DFT results

formula	space group	theory	unit cell volume (8 atoms) [Å³]
ZnCd3Se4	P-43m	PET-OMat-S (machine-learned potential)	225.8